Compound  Space group  Theory  Remark  Result
Cr1 Ni2 S4  Imma  DFT (r2SCAN)  -  max. atomic moment 2.56 μB; saturation magnetic polarisation Js 0.22 T; magnitude of the spin polarisation P at the Fermi energy 71 %
As1 Fe9 Te7  P4mm  DFT (r2SCAN)  -  max. atomic moment 3.07 μB; saturation magnetic polarisation Js 0.00 T; energy change from FM to the most stable non-FM ordering -131 meV per magnetic atom
Al1 Mn8 Nb3 Sn3 Ta1  Pm-3m  DFT (r2SCAN)  -  max. atomic moment 3.44 μB; saturation magnetic polarisation Js 0.99 T; magnitude of the spin polarisation P at the Fermi energy 34 %; energy change from FM to the most stable non-FM ordering 160 meV per magnetic atom
Ba3 N3 Os1  P6_3/m  r²SCAN+rVV10  -  max. atomic moment 0.50 μB; saturation magnetic polarisation Js 0.00 T; energy change from FM to the most stable non-FM ordering -55 meV per magnetic atom
F3 Rb1 V1  P6_3/mmc  DFT (r2SCAN)  -  max. atomic moment 2.14 μB; saturation magnetic polarisation Js 0.00 T; energy change from FM to the most stable non-FM ordering -180 meV per magnetic atom
Hf5 Sn2  R-3m  DFT (r2SCAN)  the magnetic order is undecided  max. atomic moment 0.29 μB; saturation magnetic polarisation Js 0.00 T; magnitude of the spin polarisation P at the Fermi energy 0.00 %; energy change from FM to the most stable non-FM ordering -2 meV per magnetic atom
Fe4 Ga8 Ti1  I4/mmm  DFT (r2SCAN)  -  max. atomic moment 2.13 μB; saturation magnetic polarisation Js 0.40 T; magnitude of the spin polarisation P at the Fermi energy 21 %
Ni2 S4 Sc1  C2/m  DFT (r2SCAN)  -  max. atomic moment 1.14 μB; saturation magnetic polarisation Js 0.00 T; magnitude of the spin polarisation P at the Fermi energy 0.00 %; energy change from FM to the most stable non-FM ordering -9 meV per magnetic atom
Co5 Fe2 Si1  R-3m  revTPSS  -  max. atomic moment 2.68 μB; saturation magnetic polarisation Js 1.73 T; magnitude of the spin polarisation P at the Fermi energy 57 %; energy change from FM to the most stable non-FM ordering 70 meV per magnetic atom
Cr2 Mg1 Se4  Fd-3m  DFT (r2SCAN)  -  max. atomic moment 2.94 μB; saturation magnetic polarisation Js 0.46 T; energy change from FM to the most stable non-FM ordering 14 meV per magnetic atom
Sc5O2  C2/c  DFT (r2SCAN)  -  max. atomic moment 0.27 μB; saturation magnetic polarisation Js 0.00 T; magnitude of the spin polarisation P at the Fermi energy 0.00 %
Fe1 Mn1 O5 Y1  Pbam  r²SCAN+U  -  max. atomic moment 3.83 μB; saturation magnetic polarisation Js 0.26 T; energy change from FM to the most stable non-FM ordering -44 meV per magnetic atom
pyrochlore manganese pyroantimonate  -  r²SCAN+U  -  max. atomic moment 4.31 μB; saturation magnetic polarisation Js 0.00 T; energy change from FM to the most stable non-FM ordering -5 meV per magnetic atom
Cs6 P1 Rb1  C2/c  DFT (r2SCAN)  the magnetic order is undecided  max. atomic moment 0.04 μB; saturation magnetic polarisation Js 0.01 T; magnitude of the spin polarisation P at the Fermi energy 15 %
Al2 Mg1 Mn1 Ni4  I4/mmm  DFT (r2SCAN)  -  max. atomic moment 3.66 μB; saturation magnetic polarisation Js 0.62 T; magnitude of the spin polarisation P at the Fermi energy 36 %; energy change from FM to the most stable non-FM ordering 13.9 meV per magnetic atom
Ni2CrWO8  P2  DFT (r2SCAN)  -  max. atomic moment 1.54 μB; saturation magnetic polarisation Js 0.00 T; energy change from FM to the most stable non-FM ordering -24 meV per magnetic atom